DFT results

At the a fit to the RPA's screening (on r²SCAN's bands) level, Li3Al2H8(BH4) in No. 5 shows an inverse screening length of 1.13 Å⁻¹.
According to DD-r²SCANH with spin-orbit coupling, BaSrNH in No. 156 has a theoretical energy gap of 3.0 eV.